Computed values

CrPa(PO4)2 in C2/m | r²SCAN+U shifted to the HSE06 gap | onset of direct absorption at 1 per μm 3.63 eV | theoretical onset above band gap 0.48 eV | onset of direct absorption at 10 per μm 5.61 eV | direct absorption at 589 nm 0.00 per μm | efficiency of an ideal solar cell 0.5 μm thick by direct absorption 1.0 %
NaLi2PO4 in Pnma | r²SCAN shifted to the HSE06 gap | onset of direct absorption at 1 per μm 8.28 eV | theoretical onset above band gap 1.03 eV | onset of direct absorption at 10 per μm 8.73 eV | direct absorption at 589 nm 0.00 per μm | efficiency of an ideal solar cell 0.5 μm thick by direct absorption 0.0 %
CuTiF6 in P-1, no. 2 | r²SCAN shifted to the HSE06 gap | onset of direct absorption at 1 per μm 4.61 eV | theoretical onset above band gap 0.05 eV | onset of direct absorption at 10 per μm 6.18 eV | direct absorption at 589 nm 0.00 per μm | efficiency of an ideal solar cell 0.5 μm thick by direct absorption 0.0 %
LiYBr4 in P2/m, no. 10 | r²SCAN+rVV10 shifted to the HSE06 gap | onset of direct absorption at 1 per μm 5.11 eV | theoretical onset above band gap 1.00 eV | onset of direct absorption at 10 per μm 5.37 eV | direct absorption at 589 nm 0.00 per μm | efficiency of an ideal solar cell 0.5 μm thick by direct absorption 0.0 %
SrS4O13 in C2/c | r²SCAN shifted to the HSE06 gap | onset of direct absorption at 1 per μm 7.81 eV | theoretical onset above band gap 0.75 eV | onset of direct absorption at 10 per μm 8.38 eV | direct absorption at 589 nm 0.00 per μm | efficiency of an ideal solar cell 0.5 μm thick by direct absorption 0.0 %
Cs2UBr4F2 in C2/m, no. 12 | r²SCAN+U shifted to the HSE06 gap | onset of direct absorption at 1 per μm 4.77 eV | theoretical onset above band gap 1.30 eV | onset of direct absorption at 10 per μm 5.36 eV | direct absorption at 589 nm 0.00 per μm | efficiency of an ideal solar cell 0.5 μm thick by direct absorption 0.0 %
SrAt2 in P-3m1 | r²SCAN shifted to the HSE06 gap+SOC | onset of direct absorption at 1 per μm 3.01 eV | theoretical onset above band gap 0.13 eV | onset of direct absorption at 10 per μm 3.93 eV | direct absorption at 589 nm 0.00 per μm | efficiency of an ideal solar cell 0.5 μm thick by direct absorption 4.6 %
CsErCdSe3 in Cmcm, no. 63 | r²SCAN+rVV10 shifted to the HSE06 gap (remark: 4f levels left out) | onset of direct absorption at 1 per μm 3.20 eV | theoretical onset above band gap 0.06 eV | onset of direct absorption at 10 per μm 3.68 eV | direct absorption at 589 nm 0.00 per μm | efficiency of an ideal solar cell 0.5 μm thick by direct absorption 2.8 %
LiBaGaF6 in P312, no. 149 | r²SCAN shifted to the HSE06 gap | onset of direct absorption at 1 per μm 8.98 eV | theoretical onset above band gap 0.30 eV | onset of direct absorption at 10 per μm 9.48 eV | direct absorption at 589 nm 0.00 per μm | efficiency of an ideal solar cell 0.5 μm thick by direct absorption 0.0 %
SiC in P42/mnm | r²SCAN shifted to the HSE06 gap | onset of direct absorption at 1 per μm 4.79 eV | theoretical onset above band gap 1.83 eV | onset of direct absorption at 10 per μm 5.76 eV | direct absorption at 589 nm 0.00 per μm | efficiency of an ideal solar cell 0.5 μm thick by direct absorption 0.0 %
NaHgCl3 in Pnma, no. 62 | r²SCAN+rVV10 shifted to the HSE06 gap | onset of direct absorption at 1 per μm 4.19 eV | theoretical onset above band gap 0.29 eV | onset of direct absorption at 10 per μm 4.72 eV | direct absorption at 589 nm 0.00 per μm | efficiency of an ideal solar cell 0.5 μm thick by direct absorption 0.0 %
ZnGaVO4 in C2/m, no. 12 | r²SCAN+U shifted to the HSE06 gap | onset of direct absorption at 1 per μm 2.85 eV | theoretical onset above band gap 0.07 eV | direct absorption at 589 nm 0.00 per μm | efficiency of an ideal solar cell 0.5 μm thick by direct absorption 5.8 %
ZnBe2S3 in Fdd2, no. 43 | r²SCAN shifted to the HSE06 gap | onset of direct absorption at 1 per μm 5.20 eV | theoretical onset above band gap 1.10 eV | onset of direct absorption at 10 per μm 5.55 eV | direct absorption at 589 nm 0.00 per μm | efficiency of an ideal solar cell 0.5 μm thick by direct absorption 0.0 %
beta-SnB4O7 | r²SCAN shifted to the HSE06 gap | onset of direct absorption at 1 per μm 5.46 eV | theoretical onset above band gap 0.66 eV | onset of direct absorption at 10 per μm 5.83 eV | direct absorption at 589 nm 0.00 per μm | efficiency of an ideal solar cell 0.5 μm thick by direct absorption 0.0 %
YAuS2 in R-3m, no. 166 | r²SCAN+rVV10 shifted to the HSE06 gap | onset of direct absorption at 1 per μm 3.51 eV | theoretical onset above band gap 0.76 eV | onset of direct absorption at 10 per μm 3.73 eV | direct absorption at 589 nm 0.00 per μm | efficiency of an ideal solar cell 0.5 μm thick by direct absorption 0.9 %
NiMn2Ti3(PO4)6 in R3, no. 146 | r²SCAN+U shifted to the HSE06 gap | onset of direct absorption at 1 per μm 3.74 eV | theoretical onset above band gap 0.17 eV | onset of direct absorption at 10 per μm 4.35 eV | direct absorption at 589 nm 0.00 per μm | efficiency of an ideal solar cell 0.5 μm thick by direct absorption 0.5 %